{"formula": "hafnium diselenide (HfSe2)", "sg": "Pca21, #29", "xc": "TPSS", "formation energy [eV per atom]": -1.2}
{"formula": "LaAgZn2", "sg": "F-43m", "xc": "MACE-MPA-0 (machine-learned potential)", "formation energy [eV per atom]": -0.2}
{"formula": "sodium diselenide (NaSe)", "sg": "P-62m, #189", "xc": "PBEsol+D3", "remark": "doubtful: it includes the strain energy of another functional's geometry", "formation energy [eV per atom]": -0.8, "observed": "formation enthalpy -194.2 kJ/mol"}
{"formula": "LaO15Sr4Ti5", "sg": "C2/m, #12", "xc": "r2SCAN+U", "formation energy [eV per atom]": -3.5}
{"formula": "Mg2Y2CuAu3", "sg": "I4mm", "xc": "PBEsol", "formation energy [eV per atom]": -0.6}
{"formula": "Cu2Pd2V", "sg": "C2/m, #12", "xc": "r2SCAN", "formation energy [eV per atom]": -0.1}
{"formula": "I6MnRu", "sg": "C2/m, #12", "xc": "MACE-MPA-0 (machine-learned potential)", "remark": "doubtful: it includes the strain energy of another functional's geometry", "formation energy [eV per atom]": -0.3}
{"formula": "Al3RhSc2", "sg": "R-3m, #166", "xc": "r2SCAN", "formation energy [eV per atom]": -0.8}